Calculated properties

Compound & Symmetry & Case & Functional & Remark & Result & expt. \\
\hline
Ga$_{3}$AlAs$_{4}$ & Cm & - & SCAN & - & calculated direct gap E$_{g}$,dir 0.707 eV & Ga0.75Al0.25As (alloy, F-43m): band gap 1.81 eV (film, 300 K, direct, reflectivity) \\
TiTa2Ru3 & P4/mmm & - & r²SCAN & - & bare intraband plasma frequency ħω_p 4.90 eV; lowest bare plasma energy over all polarisations 4.44 eV; lowest plasmon energy 15.39 eV; solar absorptivity of the opaque material 42 %; fraction of daylight transmitted by a 10-nm-thick film 17 %; hyperbolic bandwidth 0.00 eV & - \\
Sr$_{3}$Ca$_{3}$GeO$_{8}$ & C2/m & - & SevenNet-0+D3(BJ) (machine-learned potential) & - & enthalpy of formation -2.74 eV/atom & - \\
1L-antimonene in contact with Pt(111) & - & - & r2SCAN+rVV10 & - & rigid work of separation 2.00 J/m2; out-of-plane spacing between the 2D layer and the electrode 2.29 Å; WF of the contact 5.82 eV; E$_{vac}$(with sheet) − E$_{vac}$(without sheet) -1.28 eV & - \\
Sr4SnBi & P4/mmm & - & r²SCAN & - & electric field gradient V$_{zz}$ at Bi -0.57 ×10²¹ V/m²; asymmetry parameter of the electric field gradient at Bi 0.00; Bi quadrupolar coupling constant C$_{Q}$ (absolute value) 5.86 MHz; highest ν$_{NQR}$(Bi) 0.976 MHz & - \\
BaSr$_{3}$Ga$_{4}$In$_{4}$ & Pm & - & r²SCAN & - & lowest zone-center optical phonon frequency (negative if imaginary) 61.46 cm^-1 & - \\
TiTa$_{2}$O$_{6}$(0 0 1) & P$\bar{1}$ & - & r²SCAN & - & surface energy σ 1.29 J/m2 & - \\
Ni$_{3}$InSn & R$\bar{3}$m & - & r²SCAN & - & enthalpy of formation -0.19 eV/atom & - \\
Ti$_{2}$TaSn & Cmcm & - & r²SCAN & - & electronic density of states at the Fermi level N(E$_{F}$) 0.86 per eV per atom & - \\
Ca$_{4}$InSn$_{3}$ & Pmm2 & - & r²SCAN & - & shortest In–Sn distance 2.92 Å; first-neighbor distance r(Sn–Sn) 2.92 Å; shortest Ca–Sn distance 3.25 Å; shortest Ca–In distance 3.27 Å & - \\
NiAuBe & P4mm & - & r2SCAN+rVV10 & - & density 12.57 g cm⁻³; E$_{coh}$ 4.39 eV/atom; density of states at the Fermi level 0.441 per eV per atom & - \\
HgInTeI & P3m1 & +1.6% biaxial strain in the (0001) plane, other dimensions held & HSE06+D3 & - & effective mass of electrons 0.14 m_e & - \\
Li$_{2}$RhOsO$_{6}$ & R3 & - & r²SCAN & - & magnetic polarization J 0.088 T; spin polarization at the Fermi level 43 % & - \\
CsK6Lu7Hf5O24 & C2/m & - & Slack's formula on r2SCAN's elastic constants & - & phonon thermal conductivity at room temperature (Slack model) 0.4 W/mK & - \\
rutile SnO$_{2}$ & P4$_{2}$/mnm & zinc substitutional on tin complexed with a nitrogen substitutional on oxygen & PBE0 & N_O–Zn_Sn(+5) may not be converged; N_O(+4) may not be converged; the host may rearrange around N_O(+4) & E$_{bind}$ for ($\mathrm{N_{O}}$-$\mathrm{Zn_{Sn}}$)$^{5+}$ formed from $\mathrm{N_{O}}^{4+}$ + $\mathrm{Zn_{Sn}}^{1+}$ (positive means attraction) 4.91 eV & - \\
film of Al(111) on MnP-type PtSi(210) & - & - & r2SCAN+rVV10 & this method failed its lab check & work of interfacial separation per unit area 2.41 J/m2; effective work of adhesion min(W$_{sep}$, 2γ_metal) 2.06 J/m2; contact angle (CA) 0 degrees & - \\